Calculated properties

AM05 gives BaAl$_{4}$Se$_{7}$ (Pc) a volume of the conventional unit cell (24 atoms) of 637.7 Å³ and a volume per atom of 26.57 Å³.
PET-MAD-S 1.6+D3(BJ) (machine-learned potential) gives Li7TaO6 (R3) a conventional cell volume (hexagonal axes) of 376.7 Å³ and a number of formula units Z of 3.